- Ta2MnFeRu4 in I4/mmm: GAM (remark: another spin order may be lower) net moment 8.72 μB/formula unit
- Sc3Sb2Se in C2/m: r2SCAN+rVV10 net magnetic moment 0.00 μB per formula unit
- Cs2ThF6 in P-3: DFT-HSE06 net magnetic moment 0.00 μB/formula unit
- Si2(CN2)N2 in Aea2: r2SCAN+rVV10 total spin moment per formula unit 0.00 μB